First-principles data

[PBEsol+DMFT at 600 K, paramagnetic] Cs2MoOCl5 in Cmcm, double counting: following, bands: pbesol, kelvin: 600: gap of the paramagnet by DMFT = 1.1 eV, paramagnet's largest lasting local moment along one axis by DMFT = 0.94 μB, largest instantaneous local moment along one axis by DMFT = 1.74 μB
[PBEsol+DMFT at 600 K, paramagnetic] Ni2ZnO4 in I4_1/amd, double counting: following, bands: pbesol, kelvin: 600: gap of the paramagnet by DMFT = 0.0 eV, paramagnet's largest lasting local moment along one axis by DMFT = 0.99 μB, largest instantaneous local moment along one axis by DMFT = 1.38 μB